Computed values

DFT-r2SCAN run on Cu7Si (copper silicide) (No. 225) finished: ρ(300 K) = 6 μΩ·cm
DFT-r2SCAN run on monoclinic double perovskite Sr2SmNbO6 finished: average Bader volume of Sr = 16.7 Å^3, average Bader volume of Sm = 15.0 Å^3, average Bader volume of Nb = 8.9 Å^3, average Bader volume of O = 14.7 Å^3
DFT-r2SCAN run on Ta2AlC MAX phase (No. 194), (10-10) biaxial strain, ε = +2.4% finished: lowest Γ-point phonon frequency excluding acoustic modes (imaginary reported as negative) = 59.88 cm⁻¹
r2SCAN+rVV10 run on Tl2MnZr2Se6 (thallium manganese zirconium selenide) (No. 12) finished: E_above_hull = 12 meV/atom, cohesive energy E_c = 4.46 eV atom⁻¹, ρ = 6.22 g cm⁻³, SOC-corrected formation energy = -1.131 eV atom⁻¹
DFT-r2SCAN run on SrMnAl9 intermetallic (No. 194) finished: size of the Mn NMR quadrupolar coupling C_Q = 19.8 MHz, highest-frequency Mn NQR line = 5.94 MHz
r2SCAN+rVV10 with HSE06 band edges run on rock-salt SrTe (Fm-3m), Na on Sr's site, in the growth that favours it most (remark: further charges may be stable) finished: E_f(q = +1, E_F = E_VBM) = 1.59 eV, E_f(q = 0, E_F = E_VBM) = 0.94 eV, E_f(q = -1, E_F = E_VBM) = 1.16 eV
r2SCAN+rVV10 run on C7H8N2O4 (P-1) finished: incompressibility = 19 GPa
r2SCAN with HSE06 band edges run on YBO2Se (No. 36), fluorine atom occupying a selenium lattice site (F_Se) (remark: further charges may be stable) finished: number of unpaired electrons per defect of charge +1 = 0.00, number of unpaired electrons per defect of charge 0 = 1